First-principles data

When RbSnInBr4Cl2 (C2) is calculated with PET-MAD-S 1.6 (machine-learned potential), the cell volume V is 670.7 Å³ and the number of formula units Z is 2.
When Mo₂Si (No. 140) is calculated with PBEsol, the cell volume V is 171.1 Å³, the number of atoms in the cell is 12 and the volume per atom is 14.26 Å³.
We ran r2SCAN on MgLa₃Sb₂ (No. 115) and found that its cell volume V is 191.5 Å³ and its number of formula units Z is 1.
We ran PET-OMAD-S (machine-learned potential) on Au8ZnAl2 (P-1) and found that its cell volume V is 182.9 Å³ and its number of formula units Z is 1.
We ran PET-OMat-S (machine-learned potential) on Ni₂PtFe₃ (No. 12) and found that its cell volume V is 145.8 Å³, its number of formula units Z is 2 and its volume per atom is 12.15 Å³.
We ran MS-PBEl on niobium monoselenide (NbSe) (No. 187) and found that its cell volume V is 35.18 Å³ and its number of atoms in the cell is 2.
We ran r2SCAN on ZrNb2Fe9 (R-3m) and found that its cell volume V (hexagonal axes) is 490.7 Å³ and its number of formula units Z is 3.
We ran HSE06 on zinc gallium telluride (ZnGa₂Te₄) (No. 121) and found that its cell volume V (Z = 2) is 429.9 Å³.
We ran PBEsol on tin(IV) selenide (SnSe₂) (No. 60) and found that its cell volume V is 311.3 Å³ and its number of atoms in the cell is 12.
When AlY₇N₈ (No. 8) is calculated with MACE-MPA-0+D3(BJ) (machine-learned potential), the cell volume V (Z = 2) is 515.4 Å³.
We ran r²SCAN+rVV10 on FeGeS₂ (No. 11) and found that its cell volume V (8 atoms) is 167.7 Å³.
When Ag3Pd5 (Cm) is calculated with PBEsol, the cell volume V is 244.2 Å³ and the number of atoms in the cell is 16.
We ran r2SCAN on Na2ZnSiSe4 (I-42m) and found that its cell volume V (16 atoms) is 363.7 Å³.
When BaScAlB2O7 (R3) is calculated with optB88-vdW, the cell volume V (hexagonal axes) is 589.5 Å³ and the number of atoms in the cell is 36.
When Ti₄TeSSe₆ (No. 6) is calculated with r²SCAN+D3(BJ), the cell volume V is 271.2 Å³, the number of formula units Z is 1 and the volume per atom is 22.60 Å³.
We ran PBE on GaNiPtFe (No. 216) and found that its cell volume V (16 atoms) is 215.5 Å³.
When NiSi₃P₄ (No. 121) is calculated with PET-OMAD-S (machine-learned potential), the cell volume V (16 atoms) is 276.4 Å³ and the volume per atom is 17.27 Å³.
When NiPdCo₅ (No. 8) is calculated with PBE, the cell volume V is 162.3 Å³ and the number of atoms in the cell is 14.
When ZrNa₄CO₆ (No. 5) is calculated with PET-OMat-S (machine-learned potential), the cell volume V (Z = 2) is 353.3 Å³.
When TiCrO₄ (No. 109) is calculated with r2SCAN, the cell volume V (Z = 4) is 237.8 Å³.
We ran r²SCAN+rVV10 on Cd₃₅HgTe₂₈Se₈ (No. 115) and found that its cell volume V is 2372 Å³ and its number of atoms in the cell is 72.
We ran r2SCAN on lutetium borate (LuBO₃) (No. 12) and found that its cell volume V is 251.2 Å³ and its number of atoms in the cell is 20.
We ran PBEsol on ZrHf₃B₄N (No. 47) and found that its cell volume V is 103.8 Å³ and its number of atoms in the cell is 9.
We ran r²SCAN+rVV10 on Sc5Tl4 (P63/mcm) and found that its cell volume V is 414.4 Å³, its number of atoms in the cell is 18 and its volume per atom is 23.02 Å³.